First-principles data

RuOs2O6 [Pbcn] | PBEsol+DMFT at 600 K, paramagnetic | correlation-induced mass enhancement calculated with DMFT: 1.09 | DMFT Sommerfeld coefficient per mole of formula units: 9.8 mJ/(mol K²) | maximum root-mean-square z component of the instantaneous local moment in DMFT: 1.36 μ_B | largest long-lived local moment of the paramagnet along a single axis from dynamical mean-field theory: 0.18 μ_B | charge gap of the paramagnetic DMFT solution: 0.0 eV